Computed values

r2SCAN+DMFT at 600 K with a fixed double counting predicts that L10 FeNi [P4/mmm] has a magnetic-ion PDOS normalized to the total DOS at the poorer DMFT gap edge (0 when the gap is absent or determined by a wide band) of 0.00 % and an average long-lived magnetic moment of the Fe atoms from DMFT of 2.00 Bohr magnetons. r2SCAN+DMFT at 600 K with a fixed double counting predicts that tetragonal H₃NiPd₁₁Tl₄ [P4/mmm] (double counting: fixed, bands: r2scan, kelvin: 600) has a magnetic-ion PDOS normalized to the total DOS at the poorer DMFT gap edge (0 when the gap is absent or determined by a wide band) of 0.00 %. PBEsol+DMFT at 600 K with a fixed double counting gives tetragonal MnPt [P4/mmm] a magnetic-ion PDOS normalized to the total DOS at the poorer DMFT gap edge (0 when the gap is absent or determined by a wide band) of 0.00 %. PBEsol+DMFT at 600 K with a fixed double counting gives LiCoAs [P4/nmm] (double counting: fixed, kelvin: 600) a magnetic-ion PDOS normalized to the total DOS at the poorer DMFT gap edge (0 when the gap is absent or determined by a wide band) of 0.00 %. r2SCAN+DMFT at 600 K with a fixed double counting predicts that 1T-CoTe₂ (double counting: fixed, bands: r2scan, kelvin: 600) has a magnetic-ion PDOS normalized to the total DOS at the poorer DMFT gap edge (0 when the gap is absent or determined by a wide band) of 0.00 %. r2SCAN+DMFT at 600 K with a fixed double counting predicts that hexagonal Mn₃Nb₂Sn [P6₃/mmc] (double counting: fixed, bands: r2scan, kelvin: 600) has a magnetic-ion PDOS normalized to the total DOS at the poorer DMFT gap edge (0 when the gap is absent or determined by a wide band) of 0.00 %. r2SCAN+DMFT at 600 K with a fixed double counting predicts that Mn2VGa [Fm-3m] (double counting: fixed, bands: r2scan, kelvin: 600) has a magnetic-ion PDOS normalized to the total DOS at the poorer DMFT gap edge (0 when the gap is absent or determined by a wide band) of 0.00 %. PBEsol+DMFT at 600 K with a fixed double counting predicts that triclinic C₂FeMn₄V [P1̄] (double counting: fixed, bands: pbesol, kelvin: 600) has a magnetic-ion PDOS normalized to the total DOS at the poorer DMFT gap edge (0 when the gap is absent or determined by a wide band) of 0.00 %. r2SCAN+DMFT at 600 K gives CuMnFeO4 [P4122] (double counting: following, kelvin: 600) a magnetic-ion PDOS normalized to the total DOS at the poorer DMFT gap edge (0 when the gap is absent or determined by a wide band) of 52 %. PBEsol+DMFT at 600 K predicts that trigonal O₆SnV₂ [P3̄1m] has a magnetic-ion PDOS normalized to the total DOS at the poorer DMFT gap edge (0 when the gap is absent or determined by a wide band) of 0.00 %. r2SCAN+DMFT at 600 K with U = 7.6 eV and a fixed double counting gives tetragonal B₂Fe₅Si [I4/mcm] (u: 7.6, double counting: fixed, bands: r2scan, kelvin: 600) a magnetic-ion PDOS normalized to the total DOS at the poorer DMFT gap edge (0 when the gap is absent or determined by a wide band) of 0.00 %. r2SCAN+DMFT at 600 K with a fixed double counting gives trigonal Bi₄Co₃Rh [P3̄m1] (double counting: fixed, bands: r2scan, kelvin: 600) a magnetic-ion PDOS normalized to the total DOS at the poorer DMFT gap edge (0 when the gap is absent or determined by a wide band) of 0.00 %. r2SCAN+DMFT at 600 K with a fixed double counting predicts that FeRu [P-6m2] (double counting: fixed, bands: r2scan, kelvin: 600) has a magnetic-ion PDOS normalized to the total DOS at the poorer DMFT gap edge (0 when the gap is absent or determined by a wide band) of 0.00 %. r2SCAN+DMFT at 600 K with a fixed double counting predicts that hexagonal Al₃C₃V [P6₃/mmc] (double counting: fixed, bands: r2scan, kelvin: 600) has a magnetic-ion PDOS normalized to the total DOS at the poorer DMFT gap edge (0 when the gap is absent or determined by a wide band) of 0.00 %. r2SCAN+DMFT at 600 K gives rhombohedral HfN₂Ti [R3̄m] a magnetic-ion PDOS normalized to the total DOS at the poorer DMFT gap edge (0 when the gap is absent or determined by a wide band) of 0.00 %. PBEsol+DMFT at 600 K with a fixed double counting predicts that rhombohedral Al₂MnO₂Ru₃Zr₆ [R3̄m] (double counting: fixed, bands: pbesol, kelvin: 600) has a magnetic-ion PDOS normalized to the total DOS at the poorer DMFT gap edge (0 when the gap is absent or determined by a wide band) of 0.00 %. PBEsol+DMFT at 600 K with U = 9.4 eV gives orthorhombic CuO₃Si [Pmma] (u: 9.4, double counting: following, bands: pbesol, kelvin: 600) a magnetic-ion PDOS normalized to the total DOS at the poorer DMFT gap edge (0 when the gap is absent or determined by a wide band) of 49 %. PBEsol+DMFT at 600 K with a fixed double counting predicts that rhombohedral Mn₂Ti [R3̄m] has a magnetic-ion PDOS normalized to the total DOS at the poorer DMFT gap edge (0 when the gap is absent or determined by a wide band) of 0.00 %. PBEsol+DMFT at 600 K gives tetragonal N₂ScV [I4₁/amd] (double counting: following, bands: pbesol, kelvin: 600) a magnetic-ion PDOS normalized to the total DOS at the poorer DMFT gap edge (0 when the gap is absent or determined by a wide band) of 0.00 %. r2SCAN+DMFT at 600 K predicts that trigonal CrGa₂N₂V₃ [P3m1] (double counting: following, bands: r2scan, kelvin: 600) has a magnetic-ion PDOS normalized to the total DOS at the poorer DMFT gap edge (0 when the gap is absent or determined by a wide band) of 0.00 %. PBEsol+DMFT at 600 K with a fixed double counting predicts that ZrNb2Fe4Co [R3m] (double counting: fixed, bands: pbesol, kelvin: 600) has a magnetic-ion PDOS normalized to the total DOS at the poorer DMFT gap edge (0 when the gap is absent or determined by a wide band) of 0.00 %. PBEsol+DMFT at 600 K with a fixed double counting gives tetragonal CoPd₅ [P4/mmm] (double counting: fixed, bands: pbesol, kelvin: 600) a magnetic-ion PDOS normalized to the total DOS at the poorer DMFT gap edge (0 when the gap is absent or determined by a wide band) of 0.00 %. r2SCAN+DMFT at 600 K with a fixed double counting gives cubic Hf₃Mn₂ORu [F4̄3m] (double counting: fixed, bands: r2scan, kelvin: 600) a magnetic-ion PDOS normalized to the total DOS at the poorer DMFT gap edge (0 when the gap is absent or determined by a wide band) of 0.00 %. PBEsol+DMFT at 600 K with a fixed double counting predicts that tetragonal Be₄Pt₅Ti [P4/mmm] has a magnetic-ion PDOS normalized to the total DOS at the poorer DMFT gap edge (0 when the gap is absent or determined by a wide band) of 0.00 %. r2SCAN+DMFT at 600 K with a fixed double counting predicts that tetragonal CoNb₂ [I4/mcm] has a magnetic-ion PDOS normalized to the total DOS at the poorer DMFT gap edge (0 when the gap is absent or determined by a wide band) of 0.00 %. PBEsol+DMFT at 600 K predicts that tetragonal AlNb₂O₆ [P4₂/mnm] (double counting: following, bands: pbesol, kelvin: 600) has a magnetic-ion PDOS normalized to the total DOS at the poorer DMFT gap edge (0 when the gap is absent or determined by a wide band) of 0.00 %. PBEsol+DMFT at 600 K with no U on the anions and a fixed double counting gives tetragonal BaNb₄O₆ [P4/mmm] (double counting: fixed, bands: pbesol, kelvin: 600) a magnetic-ion PDOS normalized to the total DOS at the poorer DMFT gap edge (0 when the gap is absent or determined by a wide band) of 0.00 %. r2SCAN+DMFT at 600 K predicts that trigonal BiO₆Ru₂ [P3̄1m] has a magnetic-ion PDOS normalized to the total DOS at the poorer DMFT gap edge (0 when the gap is absent or determined by a wide band) of 0.00 %. r2SCAN+DMFT at 600 K with a fixed double counting predicts that tetragonal Fe₂PdRh [I4/mmm] (double counting: fixed, bands: r2scan, kelvin: 600) has a magnetic-ion PDOS normalized to the total DOS at the poorer DMFT gap edge (0 when the gap is absent or determined by a wide band) of 0.00 % and an average long-lived magnetic moment of the Fe atoms from DMFT of 2.79 Bohr magnetons. PBEsol+DMFT at 600 K with U = 8 eV gives inverse trirutile O₆V₂W (u: 8.0, double counting: following, bands: pbesol, kelvin: 600) a magnetic-ion PDOS normalized to the total DOS at the poorer DMFT gap edge (0 when the gap is absent or determined by a wide band) of 55 %. r2SCAN+DMFT at 600 K gives tetragonal O₄RuSr [I4₁/a] a magnetic-ion PDOS normalized to the total DOS at the poorer DMFT gap edge (0 when the gap is absent or determined by a wide band) of 46 %. PBEsol+DMFT at 600 K with U = 13 eV gives O'3-NaNiO₂ (u: 13.0, double counting: following, bands: pbesol, kelvin: 600) a magnetic-ion PDOS normalized to the total DOS at the poorer DMFT gap edge (0 when the gap is absent or determined by a wide band) of 0.00 %.